Simulation summary

4H-Ag was studied in r²SCAN, where its volume of the unit cell (4 atoms) equals 69.24 Å³.
GaB5N5Sb (P3m1, trigonal) was studied in r²SCAN+rVV10, where its volume of the unit cell (12 atoms) equals 120.7 Å³.
Within r²SCAN, ZnGa2GeN4 (I-42m) is found to have a volume of the unit cell of 182.4 Å³ and a number of formula units Z of 2.
monoclinic InSe was studied in PET-MAD-S 1.6+D3(BJ) (machine-learned potential) (remark: doubtful: it relaxed to a cell whose proportions differ from the given one's by over 8%), where its volume of the unit cell equals 215.1 Å³ and its number of atoms in the cell equals 8.
Within PBEsol, BaCa2La3Ge3Sn3 (C2, monoclinic) is found to have a volume of the unit cell (24 atoms) of 692.7 Å³ and a volume per atom of 28.86 Å³.
Bi3PtGe2O11 (P222, orthorhombic) was studied in r²SCAN, where its volume of the unit cell equals 793.6 Å³ and its number of atoms in the cell equals 68.
the Ti-Ta-Ru-Co compound TiTaRuCo (Pmmm, orthorhombic) was studied in PBEsol, where its volume of the unit cell (Z = 1) equals 56.90 Å³.
PbSi2 (lead silicide) (Cm, monoclinic) was studied in PBE, where its volume of the unit cell (Z = 8) equals 635.3 Å³.
Within EAM (force field), ZrTiFeAl3 (R3m) (remark: doubtful: it relaxed to a cell whose proportions differ from the given one's by over 8%) is found to have a volume of the unit cell (hexagonal axes, Z = 3) of 295.8 Å³.
Within optB88-vdW, GaF3 (gallium fluoride) (R-3c, rhombohedral) is found to have a volume of the unit cell (hexagonal axes) of 277.2 Å³, a number of atoms in the cell of 24 and a volume per atom of 11.55 Å³.
Within PET-OMAD-S (machine-learned potential), Li2AgP (lithium silver phosphide) (P6_3/mmc, hexagonal) is found to have a volume of the unit cell (Z = 2) of 120.4 Å³.
ScZr4N4 (I4/m) was studied in r²SCAN, where its volume of the unit cell equals 241.2 Å³ and its number of atoms in the cell equals 18.
Pb4Sn2Te3Se3 (C2/m) was studied in r²SCAN, where its volume of the unit cell equals 751.3 Å³ and its number of atoms in the cell equals 24.
Within MACE-MPA-0 (machine-learned potential), BaZnC2O6 (R-3m, rhombohedral) is found to have a volume of the unit cell (hexagonal axes) of 388.9 Å³ and a number of atoms in the cell of 30.
Ag2In2TeS3 (C2, monoclinic) was studied in r²SCAN+rVV10, where its volume of the unit cell equals 419.7 Å³ and its number of formula units Z equals 2.
Ca2FeNbO6 (P4/mmm) was studied in LDA, where its volume of the unit cell (10 atoms) equals 112.5 Å³.
KLi2Br3 (potassium lithium bromide) (P-4m2, tetragonal) was studied in r²SCAN+rVV10, where its volume of the unit cell (Z = 1) equals 158.2 Å³ and its volume per atom equals 26.36 Å³.
AlScGe2O7 (C2, monoclinic) was studied in r²SCAN, where its volume of the unit cell equals 248.5 Å³ and its number of formula units Z equals 2.
Within PBEsol, D022 HfAl3 is found to have a volume of the unit cell of 135.3 Å³, a number of formula units Z of 2 and a volume per atom of 16.91 Å³.
Within PET-OMat-S (machine-learned potential), the Co-Zn compound CoZn8 (P-62m, hexagonal) is found to have a volume of the unit cell (Z = 1) of 129.7 Å³.
Within PBEsol, CsRbAgInCl6 (F-43m) is found to have a volume of the unit cell of 1104 Å³ and a number of formula units Z of 4.
Within RPBE, the Na-Li-Bi compound Na3Li3Bi2 (P3m1, trigonal) is found to have a volume of the unit cell of 223.6 Å³ and a number of formula units Z of 1.
Within PBEsol, the Mo-V compound MoV2 (Fd-3m, cubic) is found to have a volume of the unit cell of 333.1 Å³ and a number of formula units Z of 8.
Within r²SCAN, TiSiO4 (P21) is found to have a volume of the unit cell (Z = 2) of 245.5 Å³.
Within r²SCAN, UFeAs2 (uranium iron arsenide) (P4/nmm, tetragonal) is found to have a volume of the unit cell of 150.6 Å³ and a number of formula units Z of 2.
the Mn-Pt-In compound MnPt6In (Fm-3m, cubic) was studied in r²SCAN, where its volume of the unit cell equals 500.2 Å³, its number of formula units Z equals 4 and its volume per atom equals 15.63 Å³.
K2EuBr4 (Pbam) was studied in r²SCAN+rVV10, where its volume of the unit cell equals 491.3 Å³ and its number of formula units Z equals 2.
Ca2MnTeO6 (R-3, rhombohedral) was studied in r²SCAN+U, where its volume of the unit cell (hexagonal axes, 30 atoms) equals 369.3 Å³ and its volume per atom equals 12.31 Å³.
the Mo-Cu compound Mo3Cu (P2/m, monoclinic) was studied in WC, where its volume of the unit cell equals 58.69 Å³ and its number of atoms in the cell equals 4.
GeHgSTe (P4/mmm, tetragonal) was studied in MACE-MPA-0 (machine-learned potential), where its volume of the unit cell equals 100.9 Å³ and its number of atoms in the cell equals 4.
Pb3STe2 (Cmmm, orthorhombic) was studied in PET-OMat-S (machine-learned potential), where its volume of the unit cell (24 atoms) equals 789.8 Å³.
Within r²SCAN+SOC, Hf4C3N (Cmmm, orthorhombic) is found to have a volume of the unit cell of 195.8 Å³ and a number of formula units Z of 2.